Simulation summary

BaRhGe (barium rhodium germanide) (P21/c)
functional: DFT (r2SCAN)
electrons per atom (filled shells, Ge 4p): 3.2
band centre from the Fermi level (filled shells, Ge 4p): -2.49 eV

Ag2InGaO4 (silver indium gallium oxide) (P-3m1), point defect H_{i}, in equilibrium with the competing phases the host would decompose into
functional: r²SCAN with HSE06 band edges
formation energy with Fermi level in mid gap: 1.09 eV

Hf2ZnN (R-3m), (11-20) surface, 8.0 Å film
functional: DFT (r2SCAN)
surface energy: 2.15 J/m²

Ta-Ni-Al compound Ta4NiAl (P4/mcc)
functional: DFT (r2SCAN)
volume: 16.4 Å³ per atom

potassium periodate (I41/a), point defect K_{i}
functional: r²SCAN with HSE06 band edges
remark: further charges may be stable
unpaired electrons (charge +1): 0.00
unpaired electrons (charge 0): 1

Nb3P (niobium phosphide) (I-4), (310) slab
functional: DFT (r2SCAN)
surface energy: 2.29 J/m²

Ac2Ni2Br (actinium nickel bromide) (R-3m)
functional: r²SCAN+rVV10
interband ε2 (3 eV): 9.6
interband ε2 (5 eV): 4.5

Cs-Sn-Bi compound CsSnBi (P63mc)
functional: DFT (PBEsol)
volume: 42.1 Å³ per atom